crystal	space group	functional	remark	result
rhombohedral SnAu5	R32, rhombohedral	MACE-MPA-0 (machine-learned potential)	-	volume of the unit cell (hexagonal axes) 342.1 Å³; number of formula units Z 3; volume per atom 19.01 Å³
tetragonal PdO	-	DFT-PBE	-	cell volume (Z = 2) 51.82 Å³; volume per atom 12.95 Å³
high-temperature tetragonal CuLa2O4	-	MACE-MPA-0 (machine-learned potential)	-	unit cell volume 205.4 Å³; number of atoms in the cell 14; volume per atom 14.67 Å³
Hg2STe	R3m	PET-OMAD-S (machine-learned potential)	-	conventional cell volume (hexagonal axes) 358.6 Å³; number of atoms in the cell 12
cubic Ta	Fm-3m, cubic	PET-MAD-S 1.6 (machine-learned potential)	-	unit cell volume 74.53 Å³; number of atoms in the cell 4; volume per atom 18.63 Å³
normal spinel SnMg2O4	Fd-3m, cubic	PET-OMAD-S+D3(BJ) (machine-learned potential)	-	conventional cell volume 620.3 Å³; number of formula units Z 8
tetragonal ZnCuAgSiSe4	I-4, tetragonal	DFT (r2SCAN)	-	unit cell volume 361.8 Å³; number of atoms in the cell 16
La2Ga2ZnCd	P-3m1	MACE-MPA-0 (machine-learned potential)	-	conventional cell volume (12 atoms) 290.3 Å³; volume per atom 24.19 Å³
monoclinic InMnAg2O4	C2/m, monoclinic	hybrid DFT (HSE06)	-	unit cell volume (Z = 2) 218.2 Å³
trigonal SnNb2Pb3O9	P-3m1, trigonal	r2SCAN+rVV10	-	unit cell volume (Z = 1) 201.0 Å³
tetragonal WCu2Te4	I-42m, tetragonal	r2SCAN+rVV10	-	cell volume 389.3 Å³; number of atoms in the cell 14
trigonal LuLa2O3	P-3m1, trigonal	DFT (r2SCAN)	-	volume of the unit cell (6 atoms) 93.45 Å³
tetragonal Au2Pt4Cd3Mg3	I4/mmm, tetragonal	MS0	-	cell volume V 395.7 Å³; number of formula units Z 2
Li3Sm2DySe6	C2/m	DFT (r2SCAN)	-	cell volume V 572.4 Å³; number of atoms in the cell 24
rhombohedral Hf3SSe5	R3, rhombohedral	optB88-vdW	-	unit cell volume (hexagonal axes, Z = 3) 680.8 Å³
monoclinic LiRbTeBr4Cl2	C2, monoclinic	DFT-PBEsol	-	unit cell volume (Z = 2) 604.7 Å³; volume per atom 33.60 Å³
TaCoNi2Al2	Amm2	MACE-MPA-0 (machine-learned potential)	doubtful: it relaxed to a cell whose proportions differ from the given one's by over 8%	cell volume V 155.0 Å³; number of atoms in the cell 12
rhombohedral YMg2AsO6	R3, rhombohedral	DFT-PBEsol	-	unit cell volume (hexagonal axes) 328.1 Å³; number of atoms in the cell 30
tetragonal GaAlRh4FeAg	I-4m2, tetragonal	DFT-PBEsol	-	volume of the conventional unit cell 438.6 Å³; number of atoms in the cell 32; volume per atom 13.71 Å³
rutile GeO2	P42/mnm, tetragonal	DFT (r2SCAN)	-	volume of the unit cell (Z = 2) 55.91 Å³
orthorhombic PdPtSi2	Pmn21, orthorhombic	PET-OMat-S (machine-learned potential)	-	unit-cell volume 121.7 Å³; number of formula units Z 2
monoclinic FeMn2LuSr2O9	P21/c, monoclinic	r2SCAN+U	-	cell volume 666.0 Å³; number of atoms in the cell 60
rock salt ZnS	Fm-3m, cubic	DFT-PBEsol	-	unit-cell volume 126.1 Å³; number of formula units Z 4
tetragonal RuSc2Ca	P4/mmm, tetragonal	PET-OMat-S (machine-learned potential)	-	volume of the conventional unit cell (4 atoms) 96.09 Å³